Simulation summary

Compound	Symmetry	System	Theory	Remark	Result
film of tetragonal BaSrTi$_2$O$_6$(100) [perovskite (110)] on cubic TiCoSb(110)	-	-	r²SCAN+rVV10	-	interfacial work of separation 2.12 J/m2; minimum distance across the interface d$_{min}$ 1.85 Å; interfacial dipole -0.87 eV
CaPdPtGe2	I-4m2	-	HSE06	-	mean atomic volume 19 Å3/atom
monoclinic BaGe$_3$Te$_4$	#6	(100) biaxial strain, ε = +0.75%	TASK	-	reciprocal of the direction-averaged inverse hole effective mass 0.367 m_e
orthorhombic Zr$_4$N$_3$O	#65	-	SevenNet-l3i5 (machine-learned potential)	-	wavenumber of the lowest-lying optical phonon at the Brillouin zone centre (negative if imaginary) 127.4 cm-1
Sn2HfS3Se3	P3m1	-	r²SCAN+D3(BJ)-ATM	-	wavenumber of the lowest-lying optical phonon at the Brillouin zone centre (negative if imaginary) 17.13 cm-1; direction-averaged optical dielectric constant 7.828; long-wavelength refractive index n$_∞$ averaged over polarisation directions 2.798
tetragonal MgAs$_4$	#92	-	r²SCAN	-	bulk elastic modulus 49 GPa
hexagonal TiPtAl	#194	neutral Pt vacancy, 36-atom supercell, elemental reference states	OFR2	doubtful: it includes the strain energy of another functional's geometry	defect formation enthalpy ΔH$_f$ 3.2 eV
orthorhombic SrY$_2$S$_4$	#63	conduction-band electrons	HSE06 + spin-orbit coupling	-	S (600 K, doping 1e+18 cm⁻³) -525 uV/K; S (600 K, doping 1e+19 cm⁻³) -329 uV/K; S (600 K, doping 1e+20 cm⁻³) -149 uV/K; S (600 K, doping 1e+21 cm⁻³) -37 uV/K